Simulation summary

[r2SCAN+rVV10 shifted to the HSE06 gap] UPm2Ca3As6 (space group C2/m, monoclinic) (remark: 4f levels left out): computed onset above band gap = 0.04 eV, onset of direct absorption at 10 per μm = 1.55 eV, direct absorption at 589 nm = 42 per μm, efficiency of an ideal solar cell 0.5 μm thick by direct absorption = 31.5 %
[r2SCAN shifted to the HSE06 gap + SOC] BiCdCa2P (space group Cmc21, orthorhombic): computed onset above band gap = 0.22 eV, onset of direct absorption at 10 per μm = 1.90 eV, direct absorption at 589 nm = 14 per μm, efficiency of an ideal solar cell 0.5 μm thick by direct absorption = 20.4 %
[r2SCAN shifted to the HSE06 gap] Re2La5O12 (space group C2/m, monoclinic): computed onset above band gap = 0.11 eV, onset of direct absorption at 10 per μm = 1.25 eV, direct absorption at 589 nm = 1.5 per μm, efficiency of an ideal solar cell 0.5 μm thick by direct absorption = 16.4 %
[r2SCAN+rVV10 shifted to the HSE06 gap] Dy2NdTl3Te6 (space group C2/m, monoclinic) (remark: 4f levels left out): computed onset above band gap = 1.31 eV, onset of direct absorption at 10 per μm = 2.76 eV, direct absorption at 589 nm = 0.13 per μm, efficiency of an ideal solar cell 0.5 μm thick by direct absorption = 5.9 %
[r2SCAN+rVV10 shifted to the HSE06 gap] MgSrBaTe3 (space group Pnma, orthorhombic): computed onset above band gap = 0.42 eV, onset of direct absorption at 10 per μm = 3.44 eV, direct absorption at 589 nm = 0.00 per μm, efficiency of an ideal solar cell 0.5 μm thick by direct absorption = 6.9 %
[r2SCAN+rVV10 shifted to the HSE06 gap] URb3Te4 (space group P2/c, monoclinic): computed onset above band gap = 0.13 eV, onset of direct absorption at 10 per μm = 1.59 eV, direct absorption at 589 nm = 22 per μm, efficiency of an ideal solar cell 0.5 μm thick by direct absorption = 29.5 %
[r2SCAN shifted to the HSE06 gap] Sn2Pt2TaLa (space group Pmn21, orthorhombic): computed onset above band gap = 0.22 eV, onset of direct absorption at 10 per μm = 1.57 eV, direct absorption at 589 nm = 51 per μm, efficiency of an ideal solar cell 0.5 μm thick by direct absorption = 25.4 %
[r2SCAN+rVV10 shifted to the HSE06 gap] Ag2KCs3Sb2 (space group Pm, monoclinic): computed onset above band gap = 0.23 eV, onset of direct absorption at 10 per μm = 2.36 eV, direct absorption at 589 nm = 1.5 per μm, efficiency of an ideal solar cell 0.5 μm thick by direct absorption = 22.1 %
[r2SCAN+U shifted to the HSE06 gap] Cu3Co9O16 (space group C222): computed onset above band gap = 0.01 eV, onset of direct absorption at 10 per μm = 2.97 eV, direct absorption at 589 nm = 0.00 per μm, efficiency of an ideal solar cell 0.5 μm thick by direct absorption = 12.9 %
[r2SCAN+rVV10 shifted to the HSE06 gap] CeTl2Se2Cl2 (space group I4/mmm, tetragonal): computed onset above band gap = 0.04 eV, onset of direct absorption at 10 per μm = 1.97 eV, direct absorption at 589 nm = 14 per μm, efficiency of an ideal solar cell 0.5 μm thick by direct absorption = 31.8 %
[r2SCAN shifted to the HSE06 gap] MgAuO2 (space group P-1): computed onset above band gap = 0.35 eV, onset of direct absorption at 10 per μm = 3.58 eV, direct absorption at 589 nm = 0.00 per μm, efficiency of an ideal solar cell 0.5 μm thick by direct absorption = 12.3 %
[r2SCAN+rVV10 shifted to the HSE06 gap] Sr6P2NCl3 (space group C2/m, monoclinic): computed onset above band gap = 0.18 eV, onset of direct absorption at 10 per μm = 2.81 eV, direct absorption at 589 nm = 0.00 per μm, efficiency of an ideal solar cell 0.5 μm thick by direct absorption = 12.1 %
[r2SCAN+rVV10 shifted to the HSE06 gap] Sr4BiAsO (space group I4mm): computed onset above band gap = 0.07 eV, onset of direct absorption at 10 per μm = 2.31 eV, direct absorption at 589 nm = 6.5 per μm, efficiency of an ideal solar cell 0.5 μm thick by direct absorption = 26.7 %
[r2SCAN+U+rVV10 shifted to the HSE06 gap] VCs2I4Br2 (space group P-1, triclinic): computed onset above band gap = 0.10 eV, onset of direct absorption at 10 per μm = 1.38 eV, direct absorption at 589 nm = 7.8 per μm, efficiency of an ideal solar cell 0.5 μm thick by direct absorption = 29.2 %
[r2SCAN+rVV10 shifted to the HSE06 gap] MgCaNa2Sb2 (space group Pmc21, orthorhombic): computed onset above band gap = 0.30 eV, onset of direct absorption at 10 per μm = 2.43 eV, direct absorption at 589 nm = 2.3 per μm, efficiency of an ideal solar cell 0.5 μm thick by direct absorption = 24.0 %
[r2SCAN+U shifted to the HSE06 gap] Fe3O4F2 (space group C2/m, monoclinic): computed onset above band gap = 0.27 eV, onset of direct absorption at 10 per μm = 1.57 eV, direct absorption at 589 nm = 21 per μm, efficiency of an ideal solar cell 0.5 μm thick by direct absorption = 24.7 %